Simulation summary

Pd2Cu4Au5 [P-1]
functional: r2SCAN
formation energy per atom: -0.07 eV/atom

La-Ru-Pt-Al compound La2RuPt3Al4 [P-4m2]
functional: r2SCAN
formation energy per atom: -1.08 eV/atom

zinc beryllium selenide (ZnBeSe2) [P-4m2]
functional: r2SCAN
formation energy per atom: -0.87 eV/atom

BiLi2PS2Se2 [Pm]
functional: PBEsol
formation energy per atom: -0.61 eV/atom